Simulation summary

FrRb$_{4}$I$_{5}$ (No. 166) by r2SCAN+rVV10 shifted to the HSE06 gap → n$_{∞}$ 1.70, high-frequency dielectric constant 2.91, real refractive index (589 nm) 1.74, long-wavelength refractive-index anisotropy 0.003, birefringence value (Δn) at λ = 589 nm 0.004, Abbe number 27
Ba$_{3}$PbUS$_{6}$ (No. 167) by r2SCAN+rVV10 shifted to the HSE06 gap → n$_{∞}$ 2.30, high-frequency dielectric constant 5.27, real refractive index (589 nm) 2.40, long-wavelength refractive-index anisotropy 0.120, birefringence value (Δn) at λ = 589 nm 0.136, lowest photon energy with direct absorption coefficient α$_{dir}$ ≥ 1 μm⁻¹ 2.57 eV
CaCr$_{2}$O$_{4}$ (calcium chromite) (No. 63) by r2SCAN+U shifted to the HSE06 gap → n$_{∞}$ 2.11, high-frequency dielectric constant 4.46, real refractive index (589 nm) 2.16, long-wavelength refractive-index anisotropy 0.027, birefringence value (Δn) at λ = 589 nm 0.031, Abbe number 30
K$_{4}$Tb$_{3}$ErS$_{8}$ (No. 166) by r2SCAN+rVV10 shifted to the HSE06 gap → n$_{∞}$ 2.16, high-frequency dielectric constant 4.68, real refractive index (589 nm) 2.26, long-wavelength refractive-index anisotropy 0.105, birefringence value (Δn) at λ = 589 nm 0.133, Abbe number 15